Computed values

Compound; Space group; Functional; Result
CaAgAl6; P4/mmm; DFT (r2SCAN); E_form -0.15 eV/atom
K2PbZrTe4; P2/m; AM05; V/N 35.1 Å^3/atom